DFT results

crystal & symmetry & method & N(E_F) including spin-orbit coupling [per eV per atom] & cohesive energy per atom with spin-orbit coupling (SOC) [eV per atom] \\
\hline
orthorhombic MgPt3 & Cmmm & r²SCAN & 0.70 & 4.83 \\